DFT results

Within r2SCAN meta-GGA, Ir₄La₈Ba [C2/m, No. 12] is found to have a stiffness matrix element C46 of 2.0 GPa.